formula  symmetry  theory  resistivity–mean free path product in the basal plane [10⁻¹⁶ Ω m²]
Zn2Si  P-3m1  r²SCAN  5.846